First-principles data

## 3R-MoTe2 (R3m), at 300 K
r2SCAN+rVV10 results
frequency below which heat is carried in 100 nm grains (50%): 65 cm-1
frequency below which heat is carried in 100 nm grains (90%): 103 cm-1

## TlInS2 (R-3m)
r2SCAN results
strongest infrared line: 170 cm-1
strongest infrared line's intensity: 1389 km/mol
total infrared intensity: 2312 km/mol
highest polar longitudinal frequency: 285 cm-1

## a-Ti₀.₆Zr₀.₄O₂/4H-SiC stack
r2SCAN results
remark: a learned potential made the glass
insulator density: 4.085 g/cm³
insulator's optical permittivity: 4.584

## ScHf₂Zn₃ (P4/mmm)
r2SCAN results
electrons per atom (filled shells, Sc 3d): 2.2
band centre from the Fermi level (filled shells, Sc 3d): -1.54 eV
electrons per atom (filled shells, Hf 5d): 3.6
band centre from the Fermi level (filled shells, Hf 5d): -1.88 eV
electrons per atom (filled shells, Zn 3d): 9.9
band centre from the Fermi level (filled shells, Zn 3d): -7.30 eV

## Cr2Pd5Pt5 (C2/m)
r2SCAN results
sizes of spin moments (with spin-orbit coupling, Cr): 3.09 μB

## B₄P₃Sb (Amm2)
r2SCAN results
longest distance from B to its first shell of neighbours: 2.189 Å

## Pm-3m NdZn(111) on Fm-3m K2O(111)
r2SCAN+rVV10 with HSE06 band edges results
remark: this method failed a lab check: a barrier's change between two metals on one substrate; 4f levels left out
electron barrier: 0.912 eV
hole barrier: 2.30 eV

## NaTlMg2Cl8 (P2/m)
r2SCAN results
electron mass (at 5° from [10−1]): 0.69 m_e
electron mass (along b): 0.93 m_e
electron mass (at 8° from [101]): 0.99 m_e

## V2BeSi3 (C2221), (131) surface
r2SCAN results
surface energy: 2.14 J/m2

## CsAgIn₂Te₄ (P3₁21)
r2SCAN+rVV10 results
lattice thermal conductivity along a at 300 K by the Boltzmann equation in r2SCAN: 0.63 W/(m K)
lattice thermal conductivity along b at 300 K by the Boltzmann equation in r2SCAN: 0.63 W/(m K)
lattice thermal conductivity along c at 300 K by the Boltzmann equation in r2SCAN: 0.57 W/(m K)
free path beyond which half of the heat is carried at 300 K by the Boltzmann equation in r2SCAN: 37.0 nm
mean lattice thermal conductivity with one isotope of each element at 300 K by the Boltzmann equation in r2SCAN: 0.61 W/(m K)
share of the heat-carrying phonons' scattering that is by four-phonon collisions at 300 K by the Boltzmann equation in r2SCAN: 9.9 %

## Li₄CoH₆ (P4/mnc)
r2SCAN results
formation energy: -0.37 eV/atom

## C18H20CuN6O8 (P-1)
r2SCAN+rVV10 results
mean Bader charge (Cu): 1.26 e
mean Bader charge (C): 0.46 e
mean Bader charge (O): -1.26 e
mean Bader charge (N): -0.99 e
mean Bader charge (H): 0.33 e